Calculated properties

NiAs-type NbS by HISS → conventional cell volume 60.73 Å³, number of formula units Z 2
TaW (space group Cmm2) by DFT-PBEsol → cell volume V (16 atoms) 264.7 Å³
Al₃CoLu₂ (space group P6₃/mmc) by DFT-r2SCAN → unit cell volume (12 atoms) 212.6 Å³
AgAuF₄Na₂ (space group P2/m) by DFT-r2SCAN → unit cell volume (Z = 1) 119.3 Å³
Hg₃Te₇Zn₄ (space group I4̄m2) by DFT-PBEsol → unit cell volume 858.6 Å³, number of formula units Z 2, volume per atom 30.66 Å³
Al₂GaSb₃ (space group Imm2) by r²SCAN+rVV10 → unit cell volume 348.9 Å³, number of formula units Z 2, volume per atom 29.08 Å³
CuNi (space group Pm3̄m) by MEAM (force field) → unit cell volume 22.67 Å³, number of atoms in the cell 2
AgCd₄Pd₄ (space group Imm2) by DFT-r2SCAN → conventional cell volume (18 atoms) 309.5 Å³
Fe₂Mn₂Ni₃Pt (space group Amm2) by PET-OMat-S (machine-learned potential) → cell volume 199.1 Å³, number of formula units Z 2
Mn (space group Im-3m) by SevenNet-0 (machine-learned potential) (remark: not the ground state) → cell volume (2 atoms) 22.05 Å³
YSc2N3 (space group Immm) by DFT-r2SCAN → volume of the unit cell 150.1 Å³, number of formula units Z 2
Ti3Pt3Ge2C (space group I-4m2) by PET-OMAD-S (machine-learned potential) → unit-cell volume (18 atoms) 291.4 Å³
wurtzite CdSe (space group P6₃mc) by DFT (LDA) → cell volume (4 atoms) 108.0 Å³
Al₃CoF₄O₄ (space group Pmm2) by r²SCAN+U+rVV10 → unit cell volume 117.0 Å³, number of atoms in the cell 12
ClF₄MnRb₂ (space group P4/mmm) by DFT-HSE06 → conventional cell volume (8 atoms) 204.2 Å³
AuCu₂Pd₂ (space group C2/m) by PET-MAD-S 1.6 (machine-learned potential) → volume of the unit cell 142.0 Å³, number of atoms in the cell 10
La₂Sr₂Zn (space group Fmmm) by DFT-PBEsol → volume of the unit cell (20 atoms) 749.6 Å³
Ga₃Hf₂Ni (space group R3̄m) by DFT-PBEsol → volume of the unit cell (hexagonal axes, Z = 3) 278.5 Å³
Al₂Cl₂SSe (space group P1̄) by r²SCAN+D3(BJ)-ATM → unit-cell volume (12 atoms) 302.4 Å³
Cd₃Mg₃S₈Se₄Zn₆ (space group Cm) by PET-MAD-S 1.6 (machine-learned potential) → volume of the conventional unit cell (48 atoms) 1096 Å³
lonsdaleite Si by DFT-r2SCAN → unit cell volume 80.48 Å³, number of atoms in the cell 4
HgMgTe₄Zn₂ (space group P3m1) by DFT-r2SCAN → volume of the conventional unit cell (8 atoms) 252.2 Å³
LaPSb₂ (space group Pm) by r²SCAN+rVV10 → volume of the unit cell 110.0 Å³, number of atoms in the cell 4, volume per atom 27.51 Å³
GaNbO4 (space group I-4m2) by LAK → unit cell volume (12 atoms) 152.0 Å³, volume per atom 12.66 Å³
Cl₆MnNaRb₂ (space group I4/m) by r²SCAN+U → cell volume V 533.2 Å³, number of atoms in the cell 20, volume per atom 26.66 Å³
stannite Cu₂S₄SnZn by PET-OMat-S (machine-learned potential) → conventional cell volume (16 atoms) 325.3 Å³, volume per atom 20.33 Å³
Mo₂W (space group P3̄m1) by DFT-r2SCAN → cell volume (Z = 1) 47.19 Å³
CsCl-type BrTl by OFR2 → unit-cell volume (2 atoms) 60.62 Å³
Ga₂InP₃ (space group Imm2) by DFT-PBEsol → unit cell volume (Z = 2) 260.6 Å³, volume per atom 21.71 Å³
F₁₂MnO₂Rb₂Zr₃ (space group Imm2) by r²SCAN+U+rVV10 → unit-cell volume 590.0 Å³, number of formula units Z 2, volume per atom 14.75 Å³
MoTiC2 (space group P-6m2) by DFT-PBEsol → unit cell volume 46.71 Å³, number of atoms in the cell 4
Na2S5 (space group R-3) by DFT-r2SCAN → unit cell volume (hexagonal axes) 3554 Å³, number of atoms in the cell 126